First-principles data

Task: estimate the r2SCAN result for tetragonal intermetallic SrPd$_{4}$Pt$_{2}$ in I4/mmm, tetragonal.
Answer: states at the Fermi level per eV per atom of its element (Sr 4d) 0.13, states at the Fermi level per eV per atom of its element (Pd 4d) 0.97 and states at the Fermi level per eV per atom of its element (Pt 5d) 1.38